DFT results

DFT-r2SCAN gives orthorhombic Mg1 O3 Si1 (space group Pbcn) a Fröhlich coupling constant α for electrons of 1.92, a polaronic binding energy of a conduction electron of 168 meV, a m*_pol (electron) of 0.64 m0, a hole polaron coupling constant (Froehlich alpha) of 6.93 and an average longitudinal optical (LO) phonon energy of 85 meV.

r²SCAN+rVV10 and r²SCAN predicts that cubic ordered AlSb0.75As0.25 (space group P-43m) has a Fröhlich coupling constant α for electrons of 0.105, a polaronic binding energy of a conduction electron of 4.5 meV, a m*_pol (electron) of 0.19 m0, a hole polaron coupling constant (Froehlich alpha) of 0.163, a binding energy of the hole polaron of 7.0 meV and a polaron effective mass mp* (holes) of 0.44 m0.

r²SCAN+rVV10 and r²SCAN predicts that monoclinic Al(OH)2Cl·2H2O (space group C2/c) has a Fröhlich coupling constant α for electrons of 2.53, a polaronic binding energy of a conduction electron of 163 meV, a m*_pol (electron) of 0.81 m0 and an average longitudinal optical (LO) phonon energy of 62 meV.

DFT-r2SCAN gives KIO2F2 (space group Pca21) a Fröhlich coupling constant α for electrons of 5.85, a hole polaron coupling constant (Froehlich alpha) of 12.3 and an average longitudinal optical (LO) phonon energy of 36 meV.